r2SCAN+rVV10 gives KAs4O6I in P6/mmm an electron effective mass of 0.66 electron masses. DFT-r2SCAN gives a dilute Al solute in MnCu3 in Pm-3m (remark: it replaces Mn) a heat of solution at saturation of -0.18 eV and a change of volume of -1.5 Å³ per solute atom. r2SCAN+U predicts that the (100) facet of LiMn2O4 in C2/m (Mn2O4 termination above Li, from the bulk band edges) has a surface electron affinity of 5.60 eV. DFT-r2SCAN gives Ag7ZnF12 in R-3 an elastic constant (C15) of -2.7 GPa. DFT-r2SCAN gives CaTaSbO6 in P-31c a mean Bader basin volume (Ca) of 12.6 Å³, a mean Bader basin volume (Ta) of 9.1 Å³, a mean Bader basin volume (Sb) of 8.9 Å³ and a mean Bader basin volume (O) of 15.0 Å³. DFT-r2SCAN gives YCuO3 in Pbcm (at 600 K) a median free path (heat carriers) of 24 nm, a median speed (heat carriers) of 3.4 km/s and a median lifetime (heat carriers) of 6.0 ps. DFT-r2SCAN predicts that Sc2InGe in P2_1/m has a mean Bader charge (Sc) of 1.47 e, a mean Bader charge (In) of -1.19 e and a mean Bader charge (Ge) of -1.76 e. DFT-r2SCAN gives BaSrMgTeO6 in F-43m an electron Frohlich coupling of 2.21, an electron polaron binding of 126 meV, an electron polaron mass of 0.59 m_e, a hole Frohlich coupling of 4.79, a hole polaron binding of 285 meV and a hole polaron mass of 7.6 m_e. r2SCAN+rVV10 predicts that In3ThCl7 in Cm has an electron density of states mass of 1.8 m_e, an effective density of conduction states at 300 K of 6.2e+19 per cm³, a distance to the next conduction band of 0.26 eV, a hole mass of 1.4 m_e, a hole density of states mass of 1.6 m_e and an effective density of valence states at 300 K of 5.2e+19 per cm³. r2SCAN+U+rVV10 predicts that CsRb2CoCl5 in I4/mcm has a distance to the next valence band of its spin of 0.00 eV. DFT-r2SCAN gives Ag4CaBi2 in R-3m a lowest optical phonon at the zone centre (negative if imaginary) of 35.56 cm⁻¹. r2SCAN+U gives MnTiSb2O8 in Cmmm a field gradient Vzz (Mn) of 1.97 ×10²¹ V/m², a field gradient's asymmetry (Mn) of 1, a quadrupole coupling size (Mn) of 15.7 MHz, a highest NQR line (Mn) of 4.15 MHz, a field gradient Vzz (Ti) of 6.45 ×10²¹ V/m² and a field gradient's asymmetry (Ti) of 0.06. DFT-r2SCAN gives Ag6InAl2 in C2/c a volume of 17.4 Å³ per atom. DFT-r2SCAN predicts that Y6RhP2S3 in C2/m has an elastic constant (C11) of 174 GPa, an elastic constant (C12) of 39.7 GPa, an elastic constant (C13) of 49.6 GPa, an elastic constant (C22) of 157 GPa, an elastic constant (C23) of 70.0 GPa and an elastic constant (C33) of 146 GPa. DFT-r2SCAN gives ScFe3C in Pm-3m a field gradient Vzz (Sc) of -0.88 ×10²¹ V/m², a field gradient's asymmetry (Sc) of 0.00, a quadrupole coupling size (Sc) of 4.68 MHz, a highest NQR line (Sc) of 1.00 MHz, a field gradient Vzz (Fe) of -4.70 ×10²¹ V/m² and a field gradient's asymmetry (Fe) of 0.48. DFT-r2SCAN predicts that Sr2PbGe2 in Cmmm has an interband ε2 (0.5 eV) of 22, an interband ε2 (0.75 eV) of 18, an interband ε2 (1 eV) of 25, an interband ε2 (1.25 eV) of 14, an interband ε2 (1.5 eV) of 12 and an interband ε2 (2 eV) of 12. DFT-r2SCAN gives the Bi 4f core level of BiInO3 in Pnma (reference: bismuth, in space group 166) a binding energy from the valence band top of 157.32 eV, a binding energy shift of 0.32 eV, an initial state part of the shift of -0.88 eV and a screening part of the shift of 1.20 eV. DFT-r2SCAN gives TlBiSe2 in R3m a density of 7.777 g/cm³, a mean distance to the nearest neighbour of 3.016 Å, a lattice constant a of 4.229 Å, a lattice constant c of 23.63 Å and a mean distance from the Tl site to its 6 nearest neighbours of 3.329 Å. r2SCAN with HSE06 band edges predicts that substitutional Na on the Ba site (Na_{Ba}) in cubic BaF2 (remark: further charges may be stable) has a unpaired electrons (charge 0) of 1 and a unpaired electrons (charge -1) of 0.00. DFT-HSE06 predicts that Te on As's site next to a vacancy of Ga in zinc-blende GaAs in F-43m (remark: v_Ga can rearrange into a lower defect) has a binding energy (positive if they attract) (Te_As(+1) + v_Ga(-1) → Te_As–v_Ga(0)) of 0.98 eV, a binding energy (positive if they attract) (Te_As(+1) + v_Ga(-2) → Te_As–v_Ga(-1)) of 1.20 eV and a binding energy (positive if they attract) (Te_As(+1) + v_Ga(-3) → Te_As–v_Ga(-2)) of 1.43 eV. DFT-r2SCAN gives Ag2CuGeSe4 in I-4 a mean interband ε2 from 800 to 2500 nm of 6.7. DFT-HSE06 predicts that VTe4 in P4/nbm has a computed band gap of 0.00 eV. r2SCAN+U gives Zr3TiF15 in C2/c a site moments (Ti) of 0.73 μB. r2SCAN+rVV10 gives Ba2MgIn2P4 in C2/m an electron density of states mass of 0.75 m_e, an effective density of conduction states at 300 K of 1.6e+19 per cm³, a distance to the next conduction band of 0.31 eV, a hole mass of 0.66 m_e, a hole density of states mass of 2.7 m_e and an effective density of valence states at 300 K of 1.1e+20 per cm³. DFT-r2SCAN predicts that ordered Sn0.5Si0.5P in I-42d has a density of 3.992 g/cm³, a mean distance to the nearest neighbour of 2.402 Å, a lattice constant a of 6.551 Å, a lattice constant c of 8.092 Å and a mean distance from the Sn site to its 4 nearest neighbours of 2.855 Å. DFT-PBEsol predicts that Ba2HfS4 in I4/mmm (remark: doubtful) has a static dielectric constant of 42.3. DFT-r2SCAN gives Hf6Ni5Sb8 in I-4 a shear modulus of 67 GPa and a Young's modulus of 170 GPa. r2SCAN+rVV10 gives melt-quenched amorphous Al–Mg–Y–O–N (23 at.% Al, 13.1 at.% Mg, 9 at.% Y, 42.2 at.% O and 12.6 at.% N) (remark: a learned potential made the glass) a harmonic heat capacity (500 K) of 0.827 J/(g K) and a harmonic heat capacity (600 K) of 0.863 J/(g K). PBEsol+DMFT at 600 K with a fixed double counting predicts that Li2NiN in P-3m1 (double counting: fixed, bands: pbesol, kelvin: 600) has a magnetic ions' share of the states at the poorer edge of the gap by DMFT, taken as 0 if there is no gap or a wide band sets it of 0.00 %. r2SCAN+rVV10 predicts that Ca4Al2Ge2O10(O2) in P1 has a volume of 10.8 Å³ per atom. DFT-HSE06 gives the Zn-vacancy pair (Zn_{Ga}–V_{O}) in InGaZnO4 in P2/m (ordered alloy) a binding energy (positive if they attract) (Fermi level at the valence band's top) of 0.38 eV, a binding energy (positive if they attract) (Fermi level at mid-gap) of 1.04 eV, a binding energy (positive if they attract) (Fermi level at the conduction band's bottom) of 0.23 eV and a binding energy (positive if they attract) (between neutral defects) of 2.50 eV. r2SCAN+U gives KAgPuBr5 in C2/c an electrons per atom (filled shells, K 3p) of 6.0, a band centre from the valence band top (filled shells, K 3p) of -12.99 eV, an electrons per atom (filled shells, Ag 4d) of 9.9, a band centre from the valence band top (filled shells, Ag 4d) of -2.07 eV, an electrons per atom (filled shells, Pu 6d) of 1.8 and an electrons per atom (filled shells, Pu 5f) of 5.3.